Simulation summary

r2SCAN, with independent particles predicts that Cu7Ag (Fm-3m) has a film's extinction coefficient k at 193 nm of 1.52 and a film's refractive index n at 193 nm of 1.02.
hybrid DFT (HSE06) predicts that niobium incorporated on the germanium site in a-O66.67Ge33.33 (average over sites) (remark: this method failed its lab check; a learned potential made the glass; often metastable) has a transition level above valence band (0/-1) of 4.76 eV and a transition level below conduction band (0/-1) of 0.47 eV.
r2SCAN+U predicts that CoRh2O4 (Fd-3m) has an energy above hull of 0.0 meV/atom and a density of 7.04 g/cm³.
r2SCAN+rVV10 gives trigonal Sb2Se (P-3m1, No. 164) a mean on site force constant (Sb) of 91 N/m and a mean on site force constant (Se) of 58 N/m.
PET-OMat-S (machine-learned potential) predicts that tetragonal NbRuSi (I4mm, No. 107) has a lowest optical phonon at the zone centre (negative if imaginary) of 151.2 cm⁻¹.
r2SCAN+rVV10 predicts that monoclinic Ba6As2ON (P21/c, No. 14) has an electrons per atom (filled shells, O 2p) of 5.3, a band centre from the Fermi level (filled shells, O 2p) of -4.32 eV, an electrons per atom (filled shells, N 2p) of 4.8 and a band centre from the Fermi level (filled shells, N 2p) of -2.27 eV.
PBEsol+DMFT predicts that HfMn2Co2Zn (P-4m2) (2 + 2 superlattice) has a calculated band gap of 0.00 eV.
DFT (r2SCAN) predicts that monoclinic Y3Au7Ga4 (C2/m, No. 12) has a resistivity times mean free path along worst axis of 31.3 ×10⁻¹⁶ Ω m².
PET-OMat-S (machine-learned potential) predicts that tetragonal LaZr5Al4 (P4/mmm, No. 123) has a lowest optical phonon at the zone centre (negative if imaginary) of 45.53 cm⁻¹.
r2SCAN+rVV10 gives orthorhombic MgSn2Sb2 (Cmc21, No. 36) a reflectance (450 nm) of 68 %, a reflectance (550 nm) of 66 %, a reflectance (633 nm) of 65 % and a reflectance (650 nm) of 65 %.
r2SCAN+rVV10 predicts that triclinic C14H24CuN2O10S4 (P-1, No. 2) has a bulk over shear modulus of 3.00, a longitudinal sound speed of 3.70 km/s, a transverse sound speed of 1.78 km/s, a mean sound speed of 2.00 km/s, a Debye temperature of 280 K and a minimum lattice thermal conductivity of 0.89 W/(m K).
r2SCAN+rVV10 predicts that GaAl2Sb3 (Cc) has an electron density of states mass of 1.5 m_e, an effective density of conduction states at 300 K of 4.8e+19 per cm³, a distance to the next conduction band of 0.00 eV, a hole mass of 0.37 m_e, a hole density of states mass of 1.1 m_e and an effective density of valence states at 300 K of 2.8e+19 per cm³.
DFT (r2SCAN) gives orthorhombic Ca2RhO4 (Cmmm, No. 65) a log moment slope with log volume of 0.11 and a hydrostatic bulk modulus of 107 GPa.
hybrid DFT (HSE06) predicts that In3CrF6 (R-3) has a sizes of the largest moments within atomic spheres (Cr) of 2.46 μB.
r2SCAN with spin–orbit coupling predicts that mobile electrons in orthorhombic HgGeSe (Pmn21, No. 31) (remark: The undoped crystal's own electrons and holes change the coefficient by 10 μV/K or more up to 10¹⁹ per cm³ at 600 K and up to 10¹⁹ at 900 K, and the second set's often at heavier doping and lower temperature too. Those values hang on the gap, and on giving electrons and holes the same relaxation time. r2SCAN usually makes a gap too narrow. HSE06 gives these bands a gap of 0.45 eV) has a Seebeck coefficient at 900 K (doping 1e+18 per cm³) of -119 μV/K, a Seebeck coefficient at 900 K (doping 1e+19 per cm³) of -206 μV/K, a Seebeck coefficient at 900 K (doping 1e+20 per cm³) of -189 μV/K and a Seebeck coefficient at 900 K (doping 1e+21 per cm³) of -85 μV/K.
r2SCAN+rVV10 predicts that trigonal TlCdTeBr (P3m1, No. 156) has an electron density of states mass of 0.28 m_e, an effective density of conduction states at 300 K of 3.7e+18 per cm³, a distance to the next conduction band of 2.05 eV, a hole mass of 0.86 m_e, a hole density of states mass of 2.0 m_e and an effective density of valence states at 300 K of 7.1e+19 per cm³.